Crystal; Space group; Case; Theory; Result
trigonal In2Mg2Se5; #164; magnesium 2p core state, reference: magnesium, in space group 194; DFT-r2SCAN; "core-level binding energy referenced to the VBM 49.79 eV; BE shift 0.29 eV; ΔBE (initial-state contribution) -0.94 eV; final-state relaxation component of ΔBE 1.23 eV"
stannite Cu2ZnSiTe4; I-42m; Zn 2p core level, reference: zinc, in space group 194; DFT-r2SCAN; "core-level binding energy referenced to the VBM 1022.25 eV; BE shift 0.45 eV; ΔBE (initial-state contribution) -0.30 eV; final-state relaxation component of ΔBE 0.74 eV"
beta-Ca2SiO4; P21/c; O 1s core level; DFT-HSE06; core-level binding energy referenced to the VBM 527.02 eV
Ga8SbAs7; F-43m; Ga 2p3/2 core level; DFT-HSE06; core-level binding energy referenced to the VBM 1113.81 eV
β-V2O5; #11; oxygen 1s core state, reference: IrO2, in space group 136; DFT-r2SCAN; "core-level binding energy referenced to the VBM 527.82 eV; BE shift -2.18 eV; ΔBE (initial-state contribution) -2.96 eV; final-state relaxation component of ΔBE 0.78 eV"
corundum-type In2O3; R-3c; In 3d5/2 core level; DFT-HSE06; core-level binding energy referenced to the VBM 439.04 eV
γ-GaSe; R3m; Ga 2p core level, reference: gallium, in space group 64; DFT-r2SCAN; "core-level binding energy referenced to the VBM 1117.18 eV; BE shift 0.78 eV; ΔBE (initial-state contribution) -0.08 eV; final-state relaxation component of ΔBE 0.86 eV"
Sr2ScAlS5; Cmc21; Al 2p core level, reference: aluminium, in space group 225; DFT-r2SCAN; "core-level binding energy referenced to the VBM 72.95 eV; BE shift 0.25 eV; ΔBE (initial-state contribution) -1.02 eV; final-state relaxation component of ΔBE 1.28 eV"
tetragonal PtLa2BaO5; #127; lanthanum 3d5/2 core state; DFT-HSE06; core-level binding energy referenced to the VBM 827.15 eV
O1-NiO2; #164; nickel 2p3/2 core state; DFT-HSE06; core-level binding energy referenced to the VBM 853.35 eV
tetragonal ordered InAs0.5P0.5; #122; phosphorus 2p3/2 core state; DFT-HSE06; core-level binding energy referenced to the VBM 127.87 eV
Nb2P4O15; P21; P 2p core level, reference: CoP, in space group 62; DFT-r2SCAN; "core-level binding energy referenced to the VBM 131.48 eV; BE shift 1.98 eV; ΔBE (initial-state contribution) -0.78 eV; final-state relaxation component of ΔBE 2.76 eV"
CsNaSnO3; Cmcm; O 1s core level; DFT-HSE06; core-level binding energy referenced to the VBM 526.71 eV
brownmillerite In2Sr2O5; -; oxygen 1s core state; DFT-HSE06; core-level binding energy referenced to the VBM 527.18 eV
rhombohedral Cs2ZrI6O18; #148; zirconium 3d5/2 core state; DFT-HSE06; core-level binding energy referenced to the VBM 178.72 eV
AgAlTe2; I-42d; Te 3d core level, reference: NiTe2, in space group 164; DFT-r2SCAN; "core-level binding energy referenced to the VBM 572.52 eV; BE shift -0.10 eV; ΔBE (initial-state contribution) -1.16 eV; final-state relaxation component of ΔBE 1.06 eV"